First-principles data

r2SCAN+rVV10 gives disulphur dichloride [Fdd2, No. 43] a mean Bader basin volume (S) of 24.1 Å³ and a mean Bader basin volume (Cl) of 28.8 Å³.
r2SCAN predicts that IrRu₁₁Ba₂₀O₄₈ [Pm, No. 6] has a mean Bader basin volume (Ba) of 23.8 Å³, a mean Bader basin volume (Ru) of 9.9 Å³, a mean Bader basin volume (Ir) of 11.7 Å³ and a mean Bader basin volume (O) of 13.9 Å³.
r2SCAN gives Sr2GaSi3 [Pmm2] a mean Bader basin volume (Sr) of 19.7 Å³, a mean Bader basin volume (Ga) of 23.8 Å³ and a mean Bader basin volume (Si) of 25.4 Å³.
r2SCAN+rVV10 gives Pt₂K₃S₄ [Cmcm, No. 63] a mean Bader basin volume (K) of 21.7 Å³, a mean Bader basin volume (Pt) of 25.3 Å³ and a mean Bader basin volume (S) of 29.6 Å³.
r2SCAN gives Al₄Ga₃Zn₂ [C2/m, No. 12] a mean Bader basin volume (Zn) of 15.8 Å³, a mean Bader basin volume (Ga) of 18.7 Å³ and a mean Bader basin volume (Al) of 14.1 Å³.
r2SCAN predicts that Ba2Pd2Si [Fdd2] has a mean Bader basin volume (Ba) of 27.4 Å³, a mean Bader basin volume (Pd) of 25.2 Å³ and a mean Bader basin volume (Si) of 24.4 Å³.
r2SCAN+U predicts that SrFeSnP₃O₁₂ [R3̄, No. 148] has a mean Bader basin volume (Sr) of 18.8 Å³, a mean Bader basin volume (Fe) of 7.5 Å³, a mean Bader basin volume (Sn) of 9.5 Å³, a mean Bader basin volume (P) of 2.8 Å³ and a mean Bader basin volume (O) of 16.0 Å³.
r2SCAN+rVV10 gives LiSiH₆I [P1, No. 1] a mean Bader basin volume (Li) of 4.1 Å³, a mean Bader basin volume (Si) of 6.8 Å³, a mean Bader basin volume (H) of 12.6 Å³ and a mean Bader basin volume (I) of 60.5 Å³.
r2SCAN gives Ba2AuIn4Ge3 [P-4m2] a mean Bader basin volume (Ba) of 28.4 Å³, a mean Bader basin volume (Au) of 29.3 Å³, a mean Bader basin volume (In) of 24.9 Å³ and a mean Bader basin volume (Ge) of 27.9 Å³.
r2SCAN gives Ni9IrZn2 [P4/mmm] a mean Bader basin volume (Ni) of 10.8 Å³, a mean Bader basin volume (Ir) of 15.8 Å³ and a mean Bader basin volume (Zn) of 10.5 Å³.
r2SCAN gives PtBi₃O₇ [C222₁, No. 20] a mean Bader basin volume (Bi) of 17.1 Å³, a mean Bader basin volume (Pt) of 12.9 Å³ and a mean Bader basin volume (O) of 13.1 Å³.
r2SCAN predicts that GaTi₆Sb [Amm2, No. 38] has a mean Bader basin volume (Ti) of 14.1 Å³, a mean Bader basin volume (Ga) of 23.3 Å³ and a mean Bader basin volume (Sb) of 28.4 Å³.
r2SCAN gives InAuLaCa [F4̄3m, No. 216] a mean Bader basin volume (Ca) of 14.8 Å³, a mean Bader basin volume (La) of 24.4 Å³, a mean Bader basin volume (Au) of 35.2 Å³ and a mean Bader basin volume (In) of 35.7 Å³.
r2SCAN+rVV10 gives MnSmCsSe₃ [Cmcm, No. 63] a mean Bader basin volume (Cs) of 38.2 Å³, a mean Bader basin volume (Sm) of 18.4 Å³, a mean Bader basin volume (Mn) of 14.5 Å³ and a mean Bader basin volume (Se) of 38.4 Å³.
r2SCAN predicts that Ir₂Y₃Ge₄ [C2/m, No. 12] has a mean Bader basin volume (Y) of 15.6 Å³, a mean Bader basin volume (Ir) of 23.0 Å³ and a mean Bader basin volume (Ge) of 21.3 Å³.
r2SCAN gives HfNiSr₂S₅ [Cmc2₁, No. 36] a mean Bader basin volume (Sr) of 18.4 Å³, a mean Bader basin volume (Ni) of 12.2 Å³, a mean Bader basin volume (Hf) of 12.5 Å³ and a mean Bader basin volume (S) of 28.1 Å³.
r2SCAN gives Rh₂SrAs₂ [P4/nmm, No. 129] a mean Bader basin volume (Sr) of 17.3 Å³, a mean Bader basin volume (Rh) of 19.3 Å³ and a mean Bader basin volume (As) of 19.0 Å³.
r2SCAN predicts that Sn₂Mg₆Si [Immm, No. 71] has a mean Bader basin volume (Mg) of 7.8 Å³, a mean Bader basin volume (Sn) of 59.2 Å³ and a mean Bader basin volume (Si) of 52.5 Å³.
r2SCAN predicts that alpha-strontium carbodiimide has a mean Bader basin volume (Sr) of 18.0 Å³, a mean Bader basin volume (C) of 7.9 Å³ and a mean Bader basin volume (N) of 20.4 Å³.
r2SCAN predicts that Fe5Cu [Cmmm] has a mean Bader basin volume (Fe) of 11.7 Å³ and a mean Bader basin volume (Cu) of 12.3 Å³.
r2SCAN predicts that CaMg2PtAl3Ge2 [Amm2] has a mean Bader basin volume (Ca) of 12.8 Å³, a mean Bader basin volume (Mg) of 6.4 Å³, a mean Bader basin volume (Pt) of 39.6 Å³, a mean Bader basin volume (Al) of 9.9 Å³ and a mean Bader basin volume (Ge) of 35.1 Å³.
r2SCAN+rVV10 gives C15H12Cl4N4S4 [C2/c] a mean Bader basin volume (C) of 10.5 Å³, a mean Bader basin volume (H) of 6.1 Å³, a mean Bader basin volume (N) of 17.4 Å³, a mean Bader basin volume (S) of 19.4 Å³ and a mean Bader basin volume (Cl) of 29.4 Å³.
r2SCAN gives Zn₈CuPd₄ [Pmm2, No. 25] a mean Bader basin volume (Pd) of 17.4 Å³, a mean Bader basin volume (Cu) of 12.7 Å³ and a mean Bader basin volume (Zn) of 12.9 Å³.
r2SCAN predicts that Sn₂BaO₃ [C2, No. 5] has a mean Bader basin volume (Ba) of 26.3 Å³, a mean Bader basin volume (Sn) of 26.8 Å³ and a mean Bader basin volume (O) of 15.9 Å³.